CAl4Br6O (space group R3m, no. 160) was studied in SevenNet-0+D3(BJ) (machine-learned potential), where its cell volume V (hexagonal axes) equals 1030 Å³, its number of formula units Z equals 3 and its volume per atom equals 28.60 Å³. Within DFT (PBEsol), AuBr (space group Fm-3m, no. 225) (remark: doubtful) is found to have a volume of the unit cell (8 atoms) of 181.2 Å³. ZnTlAlS3Te (space group P1) was studied in hybrid DFT (HSE06), where its unit cell volume equals 179.0 Å³, its number of atoms in the cell equals 7 and its volume per atom equals 25.57 Å³. Within r2SCAN+rVV10, C20H12ClNO4S (space group P-1, no. 2) is found to have a cell volume (Z = 2) of 806.5 Å³ and a volume per atom of 10.34 Å³. Within EAM (force field), AuCu2Al (space group F-43m) is found to have a volume of the unit cell (Z = 4) of 229.6 Å³. Within r2SCAN+D4, Sc5Pb3 (space group P6_3/mcm, no. 193) is found to have a volume of the conventional unit cell (16 atoms) of 384.3 Å³. MgZr (space group P-6m2, no. 187) was studied in DFT (r2SCAN), where its volume of the unit cell equals 44.41 Å³, its number of formula units Z equals 1 and its volume per atom equals 22.20 Å³. Within r2SCAN+rVV10, CsTeF5 (space group Pbcm) is found to have a volume of the conventional unit cell of 529.2 Å³ and a number of atoms in the cell of 28. Zr3InC (space group C2/m) was studied in PET-MAD-S 1.6 (machine-learned potential), where its unit cell volume (20 atoms) equals 386.3 Å³. Within revPBE, Cu is found to have a unit cell volume (4 atoms) of 49.24 Å³ and a volume per atom of 12.31 Å³. Within DFT (r2SCAN), NaLiAg2HfS4 (space group P-42m, no. 111) is found to have a conventional cell volume of 223.4 Å³ and a number of atoms in the cell of 9. RbCoNpSe3 (space group P2_1/m, no. 11) was studied in r2SCAN+rVV10, where its unit cell volume equals 348.1 Å³ and its number of atoms in the cell equals 12. Within vdW-DF-C09, ordered CaS0.5Te0.5 (space group P4/mmm, no. 123) is found to have a volume of the conventional unit cell of 108.3 Å³, a number of atoms in the cell of 4 and a volume per atom of 27.08 Å³. Within r2SCAN+SOC, Ca2CuAl3 (space group R-3m, no. 166) is found to have a cell volume V (hexagonal axes) of 359.2 Å³ and a number of formula units Z of 3. Within PET-OMat-S (machine-learned potential), SnPb7S2Se2Te4 (space group I4mm, no. 107) is found to have a unit cell volume of 1024 Å³, a number of atoms in the cell of 32 and a volume per atom of 32.01 Å³. HfTi3Ga2 (space group P-3m1, no. 164) was studied in DFT (PBEsol), where its unit-cell volume equals 98.10 Å³ and its number of formula units Z equals 1. FrKBrCl (space group P2/m) was studied in mBEEF, where its cell volume equals 331.8 Å³ and its number of formula units Z equals 2. Ga5Al2P3Sb4 (space group R3m, no. 160) was studied in DFT (PBEsol), where its unit-cell volume (hexagonal axes) equals 1046 Å³ and its number of atoms in the cell equals 42. Ba4Bi2O (space group I4mm, no. 107) was studied in r2SCAN+rVV10, where its unit cell volume (14 atoms) equals 520.1 Å³ and its volume per atom equals 37.15 Å³. CsNaPo (space group P4/nmm, no. 129) was studied in DFT (PBEsol), where its volume of the conventional unit cell (Z = 2) equals 250.2 Å³. Within hybrid DFT (HSE06), TiRu2Al5 (space group Pmmm, no. 47) is found to have a unit cell volume (8 atoms) of 113.4 Å³. La5Zn4Al (space group P4/mmm) was studied in PET-OMat-S (machine-learned potential), where its volume of the unit cell equals 267.6 Å³ and its number of atoms in the cell equals 10. Within r2SCAN+rVV10, Mn2VS3 (space group Cmcm, no. 63) is found to have a unit cell volume (24 atoms) of 394.6 Å³ and a volume per atom of 16.44 Å³. Sr2ScIrO6 (space group P2_1/c, no. 14) was studied in DFT (r2SCAN), where its cell volume (20 atoms) equals 254.0 Å³.